DFT results

InF2 in Fm-3m by r²SCAN+rVV10, from the Fermi surface → mean plasma frequency 3.79 eV